## P3221 SiO2(10-10) on P42/mbc SeO2(100)
r²SCAN+rVV10 results
minimum atom–atom distance between film and substrate: 1.64 angstrom

## P21/m NbSe3(10-2) on R-3m RbNdS2(0001)
r²SCAN+rVV10 results
minimum atom–atom distance between film and substrate: 3.40 angstrom
interface dipole potential step ΔV: 2.76 eV

## SiO2(100) (P41212)/cubic SrO(100), fit 2
r²SCAN+rVV10 results
minimum atom–atom distance between film and substrate: 1.61 angstrom

## orthorhombic Sr2In2O5(100)/tetragonal ZnSiAs2(101)
r²SCAN+rVV10 results
minimum atom–atom distance between film and substrate: 1.60 angstrom

## hexagonal Sc5Si3(10-10)/orthorhombic NiFe2O4(100) [spinel (110)]
r²SCAN+rVV10 results
minimum atom–atom distance between film and substrate: 1.97 angstrom
interface dipole potential step ΔV: -1.99 eV

## hexagonal MgB2(10-10)/tetragonal InGaAs2(112) [zincblende (110)]
r²SCAN+rVV10 results
minimum atom–atom distance between film and substrate: 2.03 angstrom
interface dipole potential step ΔV: 0.15 eV

## orthorhombic Pd3S(001)/cubic CoSi(110)
r²SCAN+rVV10 results
minimum atom–atom distance between film and substrate: 2.29 angstrom

## body-centered cubic Li(100)/cubic CaO(100)
r²SCAN+rVV10 results
minimum atom–atom distance between film and substrate: 1.96 angstrom
interface dipole potential step ΔV: 2.33 eV

## cubic YP(100)/trigonal TiS2(0001)
r²SCAN+rVV10 results
minimum atom–atom distance between film and substrate: 2.98 angstrom
interface dipole potential step ΔV: -1.83 eV

## cubic LaTe(100)/SiO2(001) (P41212)
r²SCAN+rVV10 results
minimum atom–atom distance between film and substrate: 2.20 angstrom

## face-centered cubic Au(111)/trigonal BaMg2Sb2(0001)
r²SCAN+rVV10 results
minimum atom–atom distance between film and substrate: 2.57 angstrom
interface dipole potential step ΔV: 1.74 eV

## body-centered cubic V(110)/hexagonal AlN(0001)A, fit 3
r²SCAN+rVV10 results
minimum atom–atom distance between film and substrate: 1.86 angstrom
interface dipole potential step ΔV: -0.502 eV

## wurtzite-derived Mg2PN3(100)/trigonal SiO2(10-10)
r²SCAN+rVV10 results
minimum atom–atom distance between film and substrate: 1.71 angstrom

## CsCl-type VTc(110)/cuprite Cu2O(110)
r²SCAN+rVV10 results
minimum atom–atom distance between film and substrate: 1.93 angstrom
interface dipole potential step ΔV: 0.74 eV

## tetragonal AlInAs2(001) [zincblende (100)]/cubic PtP2(100)
r²SCAN+rVV10 results
minimum atom–atom distance between film and substrate: 2.37 angstrom

## monoclinic CoGe(001)/cubic MgAl2O4(100)
r²SCAN+rVV10 results
minimum atom–atom distance between film and substrate: 1.84 angstrom